Calculated properties

Crystal & Symmetry & Functional & Volume [Å³/atom] \\
\hline
Ti$_{3}$Ru & No. 225 & r2SCAN meta-GGA & 16 \\